Calculated properties

r2SCAN meta-GGA run on monoclinic phosphorus oxynitride (PON) (Cc, monoclinic) finished: cell volume V (36 atoms) = 406.1 Å³
DFT-LDA run on hexagonal SnTaSe2 (P-6m2, hexagonal) finished: cell volume V = 89.18 Å³, number of formula units Z = 1
r2SCAN meta-GGA run on monoclinic BeP2O4F4 (C2/c, monoclinic) finished: cell volume V (Z = 4) = 590.5 Å³, volume per atom = 13.42 Å³
r2SCAN meta-GGA run on monoclinic WNb4Sb4O19 (Cc, monoclinic) finished: cell volume V (Z = 4) = 1510 Å³
PET-MAD-S 1.6 (machine-learned potential) run on monoclinic GaInPAs (Cm, monoclinic) finished: cell volume V = 580.4 Å³, number of formula units Z = 6
r²SCAN+U run on monoclinic tungsten trioxide (WO3) (C2/m, monoclinic) finished: cell volume V = 330.5 Å³, number of formula units Z = 6, volume per atom = 13.77 Å³
r²SCAN+rVV10 run on ZnCl2 (Pna21) finished: cell volume V (12 atoms) = 290.0 Å³
r2SCAN meta-GGA run on monoclinic PuCu2Rb2S4 (C2/m, monoclinic) finished: cell volume V (Z = 2) = 423.9 Å³